Computed values

Cu₂MnAs₂O₈ (P1̄) by r²SCAN+U => ΔEf -1.4 eV/atom
WZnN₂ (P6₃mc), 300 K by r²SCAN => phonon thermal conductivity in the a direction inside one 100 nm grain 21 W m⁻¹ K⁻¹, phonon thermal conductivity in the b direction inside one 100 nm grain 21 W m⁻¹ K⁻¹, κL along c in a single 100 nm grain 6.1 W m⁻¹ K⁻¹